First-principles data

Calculations on triclinic AgF2MnO4Sb (No. 2) with r²SCAN+U+rVV10 yield a unit cell volume (Z = 8) of 846.7 Å³.
Calculations on orthorhombic Pb2Se4Si (No. 62) with r²SCAN+rVV10 yield a unit cell volume (Z = 4) of 778.4 Å³.
With r²SCAN, we obtain for orthorhombic Al5Ru3 (No. 35) a unit cell volume of 222.8 Å³ and a number of atoms in the cell of 16.
With PET-OMAD-S (machine-learned potential), we obtain for NaBiS2 (P-6m2) a unit cell volume (Z = 1) of 116.0 Å³.
With r²SCAN, we obtain for orthorhombic Nb2O5Sr (No. 47) a unit cell volume (8 atoms) of 104.8 Å³.
With rVV10, we obtain for monoclinic vanadium triiodide (No. 12) a unit cell volume of 553.8 Å³ and a number of atoms in the cell of 16.
With r²SCAN+rVV10, we obtain for Pd3BrCl5 (Cm) a unit cell volume (18 atoms) of 422.3 Å³.
With GGA-PBEsol, we obtain for cubic BaGaH5 (No. 216) a unit cell volume of 320.5 Å³ and a number of formula units Z of 4.
Calculations on rhombohedral MoTa4 (No. 166) with HSE03 yield a unit cell volume (hexagonal axes) of 262.4 Å³ and a number of atoms in the cell of 15.
Calculations on monoclinic AuCl6Na3 (No. 14) with r²SCAN+rVV10 yield a unit cell volume (Z = 2) of 477.8 Å³.
Calculations on monoclinic Fe2MnO6Tc (No. 7) with r²SCAN+U yield a unit cell volume of 213.4 Å³ and a number of atoms in the cell of 20.
Calculations on rhombohedral Cl6MoZn (No. 148) with r²SCAN yield a unit cell volume (hexagonal axes, Z = 3) of 532.0 Å³.
Calculations on CrB-type AlHf (No. 63) with r²SCAN yield a unit cell volume of 150.2 Å³ and a number of atoms in the cell of 8.
With PET-OMat-S+D3(BJ) (machine-learned potential), we obtain for K2Ag2SeTe (P4mm) a unit cell volume of 162.7 Å³, a number of formula units Z of 1 and a volume per atom of 27.12 Å³.
With MACE-MPA-0 (machine-learned potential), we obtain for Y4CoAg (C2/c) a unit cell volume (Z = 4) of 620.7 Å³.
With MACE-MPA-0 (machine-learned potential), we obtain for tetragonal AuFePt6 (No. 139) a unit cell volume (Z = 2) of 249.6 Å³.
With PET-OMAD-S (machine-learned potential), we obtain for tetragonal SiTaV (No. 129) a unit cell volume (6 atoms) of 91.37 Å³.
Calculations on hexagonal Na2NbS4Ta (No. 187) with r²SCAN yield a unit cell volume of 142.1 Å³ and a number of formula units Z of 1.
Calculations on trigonal O9ReW2 (No. 164) with GGA-PBE yield a unit cell volume (12 atoms) of 166.9 Å³ and a volume per atom of 13.91 Å³.
With r²SCAN, we obtain for hexagonal As3BTi5 (No. 193) a unit cell volume of 256.3 Å³ and a number of formula units Z of 2.
Calculations on Heusler LuNi2Sn with GGA-PBEsol yield a unit cell volume (16 atoms) of 250.9 Å³.
Calculations on cubic Ag7Pd (No. 225) with HISS yield a unit cell volume of 554.1 Å³ and a number of formula units Z of 4.
With GGA-PBEsol, we obtain for Mg2Zn2S3Se (P3m1) a unit cell volume of 173.3 Å³, a number of formula units Z of 1 and a volume per atom of 21.66 Å³.
Calculations on Ti4Mo (R-3m) with LAK yield a unit cell volume (hexagonal axes, 15 atoms) of 261.8 Å³.
Calculations on zinc-blende gallium phosphide with PBE+rVV10L yield a unit cell volume (8 atoms) of 164.9 Å³ and a volume per atom of 20.61 Å³.
Calculations on tetragonal AlAs2Ga2N (No. 119) with RPBE yield a unit cell volume (Z = 2) of 236.9 Å³ and a volume per atom of 19.74 Å³.
With DFT-LDA, we obtain for monoclinic N2OSiTi (No. 9) a unit cell volume of 277.4 Å³, a number of atoms in the cell of 20 and a volume per atom of 13.87 Å³.
Calculations on Ba2TmNbO6 (Fm-3m) with r²SCAN+rVV10 yield a unit cell volume (Z = 4) of 586.4 Å³ and a volume per atom of 14.66 Å³.
Calculations on B2 cesium bromide with PBE+D3(BJ) yield a unit cell volume (2 atoms) of 79.56 Å³.
With r²SCAN+rVV10, we obtain for NaMgBO3 (C2/c) a unit cell volume (24 atoms) of 233.3 Å³ and a volume per atom of 9.720 Å³.
Calculations on trigonal N2Ta3V (No. 156) with GGA-PBEsol yield a unit cell volume (Z = 1) of 75.17 Å³.
Calculations on monoclinic Na2SbScTe4 (No. 10) with rMS-RPBEl yield a unit cell volume of 250.5 Å³ and a number of formula units Z of 1.